Rb2CdCl2F2 (space group I4/mmm) by r2SCAN+rVV10 → unit-cell volume 323.3 Å³, number of atoms in the cell 14
ZrTiNi2 (space group P21/m) by DFT-r2SCAN → unit-cell volume 120.3 Å³, number of atoms in the cell 8
Fe7Ni (space group Pmmm) by EAM (force field) → unit-cell volume 93.72 Å³, number of formula units Z 1, volume per atom 11.71 Å³
Ta<sub>2</sub>O<sub>5</sub> (space group I4/mmm) by SevenNet-l3i5+D3(BJ) (machine-learned potential) → unit-cell volume (14 atoms) 267.8 Å³, volume per atom 19.13 Å³
CdSnGe2As4 (space group I-4) by PET-OMat-S (machine-learned potential) (remark: doubtful: it relaxed to a cell whose proportions differ from the given one's by over 8%) → unit-cell volume 452.2 Å³, number of formula units Z 2
CsTaF<sub>6</sub> (space group R-3) by DFT-r2SCAN → unit-cell volume (hexagonal axes, Z = 3) 435.8 Å³
Sr3GeO (space group Imma) by HISS → unit-cell volume 509.9 Å³, number of atoms in the cell 20
HgTa<sub>3</sub>S<sub>6</sub> (space group Cmcm) by DFT-r2SCAN → unit-cell volume (Z = 4) 878.4 Å³
Sc<sub>2</sub>AlN<sub>3</sub> (space group Immm) by DFT-PBE → unit-cell volume (Z = 2) 126.8 Å³
Ca<sub>2</sub>MnAg<sub>3</sub>Ge<sub>4</sub> (space group C222) by DFT-r2SCAN → unit-cell volume 400.7 Å³, number of formula units Z 2
Sb<sub>2</sub>AlNAs<sub>2</sub> (space group P3m1) by DFT-PBEsol → unit-cell volume (Z = 1) 135.3 Å³, volume per atom 22.55 Å³
NaBiP<sub>4</sub>O<sub>12</sub> (space group P2<sub>1</sub>/c) by DFT-r2SCAN → unit-cell volume (72 atoms) 933.8 Å³
Co2Ni3 (space group I4/mmm) by DFT-PBEsol → unit-cell volume (10 atoms) 103.6 Å³
Hf2ZrSiO8 (space group R3m) by DFT-r2SCAN → unit-cell volume (hexagonal axes, Z = 3) 364.5 Å³, volume per atom 10.12 Å³
Co2P (space group Pnma) by DFT-r2SCAN → unit-cell volume 127.6 Å³, number of formula units Z 4
NaMgSb (space group P4/nmm) by MACE-MPA-0 (machine-learned potential) → unit-cell volume (6 atoms) 166.2 Å³